| Crystal | Symmetry | Method | Result |
|---|---|---|---|
| C₈H₂₄Al₂N₂ | P2₁/c, monoclinic | r²SCAN+D4 | volume of the unit cell (Z = 2) 642.0 Å³; volume per atom 8.916 Å³ |
| Ni₂FeRuO₆ | R3, rhombohedral | r²SCAN+U | unit cell volume (hexagonal axes) 304.2 Å³; number of formula units Z 3 |
| Li4Ti3Nb2V3O16 | Cm | r²SCAN | unit cell volume 583.5 Å³; number of atoms in the cell 56; volume per atom 10.42 Å³ |
| In8Te3Se3S2 | P3m1 | PBE+D3(BJ) | cell volume V 493.2 Å³; number of atoms in the cell 16 |
| cubic palladium diselenide | - | PBEsol | volume of the unit cell (Z = 4) 232.7 Å³ |
| BaIr₂Ge₂ | P2₁/c, monoclinic | r²SCAN+rVV10 | unit-cell volume (Z = 4) 433.6 Å³ |
| Ga₂TiO₅ | Pnma, orthorhombic | r²SCAN | volume of the unit cell 357.4 Å³; number of atoms in the cell 32; volume per atom 11.17 Å³ |
| TiSHBr | R3m, rhombohedral | LDA | unit cell volume (hexagonal axes, 12 atoms) 175.4 Å³ |